Simulation summary

formula & space group & method & unit cell volume [Å³] & number of formula units Z \\
\hline
C$_3$HfTa$_2$ & I4/mmm & DFT-PBEsol & 135.7 & 2 \\